Computed values

We ran r2SCAN+rVV10 on the BaSc4Al5 (101) surface in #123 (13.6 Å thick film) (remark: doubtful: it includes the strain energy of another functional's geometry) and found that its surface energy is 1.41 J m⁻².
When the (120) surface of AgCu2PS4 in Pmn21 is calculated with r2SCAN meta-GGA, the surface energy is 0.22 J m⁻².
We ran r2SCAN+rVV10 on the Cs2BaTiSe5 (001) surface in #4 and found that its surface energy is 0.23 J m⁻².
When the MgZr2 (10-11) surface in #12 (5.5 Å thick film) is calculated with EAM (force field) (remark: doubtful), the surface energy is 1.26 J m⁻².
When the (10-10) surface of Co5Ni in P-62m (14.8 Å film) is calculated with DFT-LDA (remark: doubtful: it includes the strain energy of another functional's geometry), the surface energy is 3.30 J m⁻².
We ran r2SCAN meta-GGA on the NbNiB2 (001) surface in #62 (4.1 Å thick film) and found that its surface energy is 3.03 J m⁻².
When the bixbyite vanadium sesquioxide (110) surface is calculated with r2SCAN meta-GGA, the surface energy is 1.34 J m⁻².
When the (10-1) surface of BiNbO4 in P-1 is calculated with r2SCAN meta-GGA, the surface energy is 0.68 J m⁻².